DFT results

With r2SCAN meta-GGA, we obtain for Co<sub>2</sub>NiSi in I-4m2 a mass density of 8.09 g/cm^3, an E<sub>hull</sub> (compound itself excluded from the hull) of 75 meV atom⁻¹, an E<sub>coh</sub> of 4.94 eV atom⁻¹ and a total DOS at the Fermi energy of 0.73 per eV per atom.

With r2SCAN meta-GGA, we obtain for perovskite praseodymium cobalt oxide in Pnma a mass density of 7.56 g/cm^3. Experiment gives it a density of 7.575 g/cm³ (perovskite, from unit-cell volume).

Calculations on 82.6HfO<sub>2</sub>-8.7Al<sub>2</sub>O<sub>3</sub>-8.7TiO<sub>2</sub> glass (mol%) with r2SCAN+rVV10 (remark: a learned potential made the glass) yield a ρ of 8.27 g/cm^3.

With r2SCAN+U, we obtain for LuZnFeO<sub>4</sub> in R3m a mass density of 7.03 g/cm^3 and an E<sub>hull</sub> (compound itself excluded from the hull) of 32 meV atom⁻¹.

Calculations on amorphous In58Sn31Si6W5 oxide with r2SCAN+rVV10 (remark: a learned potential made the glass) yield a ρ of 6.614 g/cm^3, a Young's modulus of elasticity of 112.554 GPa, a mean coordination of the cations of 5.650, a mean bond distance of 2.093 Å and an energy of formation from the elements of -1.888 eV atom⁻¹.

Calculations on Sr<sub>3</sub>LaV<sub>3</sub>O<sub>12</sub> in Cm with r2SCAN meta-GGA yield a mass density of 4.58 g/cm^3.

With r2SCAN meta-GGA, we obtain for epsilon-cobalt monosilicide a mass density of 6.86 g/cm^3, an E<sub>hull</sub> (compound itself excluded from the hull) of -105 meV atom⁻¹, an E<sub>coh</sub> of 5.18 eV atom⁻¹ and a total DOS at the Fermi energy of 0.14 per eV per atom. When it is measured, the density is 6.582 g/cm³ (X-ray).

Calculations on Al2Te4O11 in P1 with r2SCAN+D4 yield a mass density of 4.46 g/cm^3 and an E<sub>hull</sub> (compound itself excluded from the hull) of 111 meV atom⁻¹.